Simulation summary

- interface between Lu and InP(001): DFT-r2SCAN energy per unit interface area -2.76 J/m²
- interface between TiSi and Si(111), with interfacial Se: DFT-r2SCAN energy per unit interface area 1.16 J/m²
- interface between LaSi and BP(001): DFT-r2SCAN energy per unit interface area 0.36 J/m²
- interface between PdCu and AlN(000-1): DFT-r2SCAN energy per unit interface area 2.36 J/m²
- interface between RhGe and ZnS(001): DFT-r2SCAN energy per unit interface area 1.33 J/m²
- RuSb on GaN(10-10): DFT-r2SCAN energy per unit interface area 1.82 J/m²
- interface between MgY and Si(110): DFT-r2SCAN energy per unit interface area -0.88 J/m²
- interface between Ni3Sn4 and GaAs(110): DFT-r2SCAN energy per unit interface area 0.85 J/m²